DFT results

* orthorhombic Au₂HgAsP (Cmc2₁): r2SCAN+rVV10 bulk modulus 74 GPa
* orthorhombic VW₂ (Fmmm): r²SCAN bare intraband plasma frequency ħω_p 6.81 eV, lowest principal unscreened plasma frequency 6.59 eV, lowest-energy plasmon 10.71 eV, Q_LSP (−ε′/ε″) at 633 nm 0.08, α_s (opaque sample) 37 %, visible light transmittance of a 10 nm film 19 %
* monoclinic Pd₆AuIn (C2/m): r²SCAN elastic stiffness constant C11 233 GPa, elastic stiffness constant C12 151 GPa, elastic stiffness constant C13 124 GPa, elastic stiffness constant C22 208 GPa, elastic stiffness constant C23 148 GPa, elastic stiffness constant C33 237 GPa
* hexagonal CoPd₂Pt₆ (P6̄m2): r²SCAN logarithmic derivative of the magnetic moment with respect to volume 0.56, bulk modulus B 234 GPa
* Lu5Si3 on Si(001), with segregated As: r²SCAN interface energy E_int 0.70 J m-2
* MnZnAl2 (I-4m2): r²SCAN logarithmic derivative of the magnetic moment with respect to volume 1.31, bulk modulus B 97.4 GPa
* Mg2CoH5 (P4/nmm): HSE06 + SOC intrinsic S at 900 K -344 μV K⁻¹
* orthorhombic PbTi₂O₅ (Pmmn), temperature: 300 K: r²SCAN frequency at which the normalised accumulated lattice thermal conductivity reaches 50% 104 cm-1, frequency at which the normalised accumulated lattice thermal conductivity reaches 90% 509 cm-1
* Ti3GeO8 (C222): HSE lattice thermal conductivity along the a axis at 300 K from the Boltzmann transport equation with HSE06 13.24 W/m-K, κ_ph,b (300 K, HSE06 BTE) 9.38 W/m-K, HSE06 κ_ph(300 K) along the crystallographic c axis from the Peierls–Boltzmann equation 13.13 W/m-K, phonon mean free path at 50% cumulative lattice thermal conductivity at 300 K (BTE, HSE06) 40.7 nm, directionally averaged lattice thermal conductivity κ_L of the isotopically pure crystal at 300 K from the HSE06 phonon BTE 11.99 W/m-K, four-phonon scattering fraction for heat-carrying phonons at 300 K (BTE, HSE06) 6.0 %
* WSe₂ (0001)/BeS (110) heterostructure, coincidence cell 2: r2SCAN+rVV10 with HSE06 band edges ΔE_v (film relative to the substrate) 1.92 eV, ΔE_c (film relative to the substrate) -0.741 eV
* orthorhombic La₃InSe₆ (Cmc2₁): r2SCAN+rVV10 valence-band separation E_v1 − E_v2 0.03 eV
* orthorhombic Y₂ScZn₆Al₆ (Fmmm), +2.4% [001] uniaxial strain, lateral dimensions fixed: HISS theoretical energy gap 0.00 eV
* orthorhombic Nb₅Fe (Cmmm): r²SCAN mass per unit volume 8.661 g/cm^3, avg. NN distance r_NN 2.749 Å, lattice parameter a 4.515 Å, b 9.779 Å, cell length c 4.519 Å, mean first-shell distance ⟨R⟩ for the Nb site 2.948 Å
* (210)-oriented monoclinic Sn₅O₆ surface (P2₁/c): r²SCAN surface energy γ 0.46 J m-2
* tetragonal La₄Ir₂Ge (I4̄2d): r²SCAN PDOS(E_F) of lanthanum 5d orbitals per eV per atom of La 0.89, PDOS(E_F) of lanthanum 4f orbitals per eV per atom of La 0.086, PDOS(E_F) of iridium 5d orbitals per eV per atom of Ir 0.22, PDOS(E_F) of germanium 4s orbitals per eV per atom of Ge 0.025, PDOS(E_F) of germanium 4p orbitals per eV per atom of Ge 0.45
* (010)-oriented orthorhombic YScGe₂ surface (Pmc2₁), film thickness 11.1 Å: HSE12 (remark: doubtful: it includes the strain energy of another functional's geometry) surface energy γ 1.56 J m-2